Computed values

At the r2SCAN level, Cu2ScAlO4 [P-3m1] (at 300 K) shows a frequency at which the normalised accumulated lattice thermal conductivity reaches 50% of 98 cm^-1 and a frequency at which the normalised accumulated lattice thermal conductivity reaches 90% of 294 cm^-1.
According to r2SCAN, orthorhombic AgB3O5 [Pna2_1, No. 33] (absolute temperature 600 K) has a frequency at which the normalised accumulated lattice thermal conductivity reaches 50% of 299 cm^-1 and a frequency at which the normalised accumulated lattice thermal conductivity reaches 90% of 862 cm^-1.